First-principles data

DFT (r2SCAN) gives triclinic vanadium selenide (V₂Se₃) (P1̄) an average Bader volume per V atom of 10.6 Å^3 and an average Bader volume per Se atom of 26.9 Å^3.